Calculated properties

Y$_8$S$_{11}$ in Cmcm
functional: r²SCAN
DOS(E$_F$): 0.15 per eV per atom

Mg$_{14}$ZnGa in Amm2
functional: r²SCAN
DOS(E$_F$): 0.35 per eV per atom

NbCo$_4$Cu in F-43m
functional: r²SCAN
DOS(E$_F$): 1.06 per eV per atom

IrPdPt6 in P4/mmm
functional: r²SCAN
DOS(E$_F$): 1.42 per eV per atom